Simulation summary

hexagonal Sr2NiAl2Ga (space group #187) by MACE-MPA-0 (machine-learned potential) => elastic stiffness constant C44 25.56 GPa, Poisson's ratio from the Hill-averaged bulk and shear moduli 0.272, longitudinal sound velocity v_l (polycrystalline) 4.425 km/s, polycrystalline transverse sound velocity 2.475 km/s, elastic-constant Debye temperature T_D 278.6 K
tetragonal BeCdSi2P4 (space group #82) by PET-MAD-S 1.6 (machine-learned potential) => elastic stiffness constant C44 64.00 GPa, Poisson's ratio from the Hill-averaged bulk and shear moduli 0.254, longitudinal sound velocity v_l (polycrystalline) 6.790 km/s, polycrystalline transverse sound velocity 3.897 km/s, elastic-constant Debye temperature T_D 483.1 K